compound; symmetry; method; remark; m_e* [mₑ]
monoclinic LiMn2F6; C2, monoclinic; r2SCAN+U; -; 9.70
triclinic Ba6ZnCo5Si6O24; P1, triclinic; r2SCAN+U; -; 0.59
triclinic CsMoH2Cl8; P-1, triclinic; r2SCAN+U+rVV10; -; 5.40
tetragonal CaHfN2; P4/nmm, tetragonal; DFT-HSE06; doubtful; 0.37